According to DFT (r2SCAN), SrCdPb (C2/m) has a formation energy of -0.5 eV/atom.
At the DFT-PBEsol level, tetragonal nickel(II) sulfide (NiS) (P4₂/mmc) shows a lowest Γ-point phonon frequency excluding acoustic modes (imaginary reported as negative) of 147.7 cm^-1.
At the SCAN level, SnS (P42/mmc) shows a N(E) within ~0.2 eV of EF of 0.507 states/eV per atom and a mean carrier speed at the Fermi energy of 4.627 10⁵ m/s.
At the DFT (r2SCAN) level, tetragonal CuGaBr₄ (P4̄2c) shows an atomic volume of 30 Å³ per atom.
At the DFT (r2SCAN) level, monoclinic Gd₂CoGe₂ (C2/m) shows a maximum local magnetic moment of 7.28 μB, a magnetization of 0.00 T and an abs((N_↑ − N_↓)/(N_↑ + N_↓)) at EF of 0.0 %.
At the DFT (r2SCAN) level, rhombohedral Y₃ScO₆ (R3) shows a density of 4.92 g cm⁻³, an energy above the convex hull of competing phases of 61 meV per atom and an atomization energy per atom of 7.15 eV/atom.
According to DFT-PBE, Cl_Se (next to 1 Mo and 2 Ta) in a sheet of TaMoSe₄ (1 in every 24 substituted) has a N(E) within ~0.4 eV of EF of 0.443 states/eV per atom.
According to r2SCAN+D3(BJ), an ultrathin sheet of tetragonal CuSnO₂ (P4mm) (2L) has a cleavage energy Ecl of 0.3 J m-2.